DFT results

Compound & Symmetry & System & Functional & Remark & Result \\
\hline
Rb4LaCe3Se8 & R-3m, No. 166 & - & r²SCAN+rVV10 & - & minimum Ce–Se interatomic distance 3.00 Å; minimum La–Se interatomic distance 3.02 Å; minimum Rb–Se interatomic distance 3.44 Å \\
ZnIn2SnN4 & Pmn21, No. 31 & - & r2SCAN & - & ΔH_f -0.09 eV/atom \\
La4Au2N & I4/mmm, No. 139 & - & r2SCAN & - & ΔH_f -0.94 eV/atom \\
1T-PtS2 & - & geometry optimized at the r²SCAN+rVV10 level & r²SCANh & - & calculated E_g^dir 1.56 eV \\
CeIn3 & Pm-3m, No. 221 & - & LDA & in its own antiferromagnetic order & magnetic moment 0.00 μ_B/atom \\
Ca4PtAg2 & R-3m, No. 166 & - & r2SCAN & - & L* 79; CIELAB a* 1; b* (CIELAB color) 10; CIELAB chroma 10 \\
ThS2(001) covered by PdCoO2(01-15) & - & - & r²SCAN+rVV10 & - & d_min (film–substrate) 2.20 Å; interfacial dipole energy 0.05 eV \\
LuCuS2 & Pnma, No. 62 & - & r2SCAN & - & average phonon frequency of the Lu atoms 101 cm^-1; average phonon frequency of the Cu atoms 103 cm^-1; average phonon frequency of the S atoms 253 cm^-1 \\
Ir2Pt6BeSi3 & Cmmm & (021) surface & r2SCAN & - & E_vac − E_F 5.11 eV \\
Ca3Ga3SbSi2O14 & P321, No. 150 & p-type carriers & r²SCAN+SOC & The holes are so heavy that they may hop rather than move in bands, which the calculation assumes & maximum power factor divided by relaxation time at 300 K 12 ×10¹⁰ W/(m K² s); maximum power factor divided by relaxation time at 600 K 13 ×10¹⁰ W/(m K² s); maximum power factor divided by relaxation time at 900 K 12 ×10¹⁰ W/(m K² s) \\
InAl2P3 & Pmn21, No. 31 & lattice parameters set to InAl2As3 values & r2SCAN & - & mean nearest-neighbour (NN) spacing 2.472 Å; mean bond length between the P site and its 4 nearest neighbours 2.520 Å \\
AgRhSnS4 & Imma, No. 74 & - & r2SCAN & - & C11 135 GPa; C12 54.2 GPa; C13 68.7 GPa; C22 142 GPa; C23 71.7 GPa; C33 119 GPa \\